First-principles data

- MnCrB2O5 in P-1: r²SCAN+U+rVV10 formation energy -2.34 eV/atom
- CdCl2-type cobaltous chloride, transition: Néel: r²SCAN+rVV10 fit to orders Curie-Weiss temperature by the fit to orders 51 K, magnon bandwidth by the fit to orders 18 meV, magnon speed by the fit to orders 1.0 km/s [lab value: Curie-Weiss temperature 38.1 K (CdCl2 type, magnetic susceptibility)]
- Li11Bi2I5 in R3m: HSE calculated least direct gap 1.57 eV
- wurtzite magnesium monosulfide: PET-OMAD-S (machine-learned potential) shear modulus (Hill average) 15.41 GPa, Young's modulus (Hill average) 42.33 GPa, elastic constant C11 78.73 GPa, elastic constant C12 48.26 GPa, elastic constant C13 44.78 GPa, elastic constant C33 69.56 GPa
- Cl5 Mn2 Rb9 Se4 in I4/mmm, no. 139: r²SCAN+rVV10 volume 34.7 Å³/atom
- B2 YRh in Pm-3m, no. 221: LDA calculated band gap 0.00 eV
- PrInN2 in Pna21: GGA-PBEsol density 6.58 g/cm³
- Ir3 Zr1 in Pm-3m, no. 221, on the lattice of TiIr3: GGA-PBEsol elastic constant C44 291.8 GPa, Poisson's ratio (Hill average) 0.284, longitudinal speed of sound in a polycrystal 6.024 km/s, transverse speed of sound in a polycrystal 3.308 km/s, elastic Debye temperature 454.5 K
- Ba1 C2 N2 Se2 in C2/c, no. 15: HSE calculated band gap 4.50 eV
- α-lithium aluminium oxide in R-3m, no. 166: rigid-ion Morse (force field) (remark: without LO-TO splitting) highest zone-center phonon 849 cm-1
- Fe1 Ga1 U1 in P-62m, no. 189: r²SCAN (remark: the crystal is unstable) energy given off in reacting with ice 3.87 eV per molecule
- Pb2 Pd3 S2 in Imma, no. 74: r²SCAN density 9.04 g/cm³, energy above competing phases 27 meV/atom, cohesive energy 3.87 eV/atom, states at Fermi level 0.25 per eV per atom [lab value: Pb2 Pd3 S2 (laflammeite, monoclinic): density 9.41 g/cm³ (natural mineral, calculated from X-ray cell)]